Within r2SCAN with spin–orbit coupling, negative charge carriers (e⁻) in hexagonal ThRh2 (P6_3/mmc) (remark: The undoped crystal's own electrons and holes change the coefficient by 10 μV/K or more up to 10²¹ per cm³ at 300 K, up to 10²¹ at 600 K and up to 10²¹ at 900 K, and the second set's often at heavier doping and lower temperature too. Those values hang on the overlap, and on giving electrons and holes the same relaxation time. HSE06 gives these bands no gap) is found to have a Seebeck coefficient at 600 K (doping 1e+18 per cm³) of -5 μV/K, a Seebeck coefficient at 600 K (doping 1e+19 per cm³) of -5 μV/K, a Seebeck coefficient at 600 K (doping 1e+20 per cm³) of -6 μV/K and a Seebeck coefficient at 600 K (doping 1e+21 per cm³) of -18 μV/K.